Calculated properties

r2SCAN predicts that Au4ZnGa2 [R-3m] has a reflectance at 450 nm of 71 %, a reflectance at 550 nm of 68 %, a reflectance at 633 nm of 70 % and a reflectance at 650 nm of 71 %.
r2SCAN predicts that CaPtGe [Pnma] has a reflectance at 450 nm of 33 %, a reflectance at 550 nm of 54 %, a reflectance at 633 nm of 55 % and a reflectance at 650 nm of 55 %.
r2SCAN gives ordered HfPdAgIn<sub>0.5</sub>Al<sub>0.5</sub> [P-4m2] a reflectance at 450 nm of 40 %, a reflectance at 550 nm of 40 %, a reflectance at 633 nm of 52 % and a reflectance at 650 nm of 53 %.
r2SCAN+U predicts that LiO<sub>13</sub>V<sub>6</sub> [C2/m] has a reflectance at 450 nm of 17 %, a reflectance at 550 nm of 18 %, a reflectance at 633 nm of 20 % and a reflectance at 650 nm of 21 %.
r2SCAN gives B<sub>4</sub>MoTi [Immm] a reflectance at 450 nm of 53 %, a reflectance at 550 nm of 66 %, a reflectance at 633 nm of 70 % and a reflectance at 650 nm of 70 %.
r2SCAN gives AuSi<sub>2</sub>Ti<sub>2</sub> [P4/mbm] a reflectance at 450 nm of 46 %, a reflectance at 550 nm of 48 %, a reflectance at 633 nm of 52 % and a reflectance at 650 nm of 51 %.
r2SCAN gives La12Ni6Si [Im-3] a reflectance at 450 nm of 52 %, a reflectance at 550 nm of 55 %, a reflectance at 633 nm of 57 % and a reflectance at 650 nm of 58 %.
r2SCAN predicts that Mn3GeN [Pm-3m] has a reflectance at 450 nm of 47 %, a reflectance at 550 nm of 50 %, a reflectance at 633 nm of 53 % and a reflectance at 650 nm of 53 %.
r2SCAN predicts that Ba<sub>2</sub>O<sub>6</sub>RhY [Fm-3m] has a reflectance at 450 nm of 11 %, a reflectance at 550 nm of 9 %, a reflectance at 633 nm of 28 % and a reflectance at 650 nm of 29 %.
r2SCAN predicts that Hf4GaC2Se [P-6m2] has a reflectance at 450 nm of 42 %, a reflectance at 550 nm of 47 %, a reflectance at 633 nm of 50 % and a reflectance at 650 nm of 51 %.
r2SCAN predicts that ordered Mg<sub>2</sub>In<sub>0.5</sub>Ga<sub>0.5</sub> [P4/mmm] has a reflectance at 450 nm of 71 %, a reflectance at 550 nm of 60 %, a reflectance at 633 nm of 36 % and a reflectance at 650 nm of 30 %.
r2SCAN predicts that YCr2C2 [Fddd] has a reflectance at 450 nm of 37 %, a reflectance at 550 nm of 48 %, a reflectance at 633 nm of 47 % and a reflectance at 650 nm of 48 %.
r2SCAN gives Pt<sub>2</sub>Sc<sub>2</sub>Zn [P4/mbm] a reflectance at 450 nm of 51 %, a reflectance at 550 nm of 55 %, a reflectance at 633 nm of 56 % and a reflectance at 650 nm of 56 %.
r2SCAN predicts that CdIn<sub>3</sub>Mg<sub>4</sub> [P4/mmm] has a reflectance at 450 nm of 81 %, a reflectance at 550 nm of 86 %, a reflectance at 633 nm of 82 % and a reflectance at 650 nm of 81 %.
r2SCAN gives Ge<sub>3</sub>Ir<sub>4</sub>La<sub>2</sub>Ti [P-4m2] a reflectance at 450 nm of 48 %, a reflectance at 550 nm of 46 %, a reflectance at 633 nm of 45 % and a reflectance at 650 nm of 44 %.
r2SCAN predicts that Au<sub>4</sub>GaSb<sub>2</sub>Sn [I4/mmm] has a reflectance at 450 nm of 82 %, a reflectance at 550 nm of 79 %, a reflectance at 633 nm of 77 % and a reflectance at 650 nm of 78 %.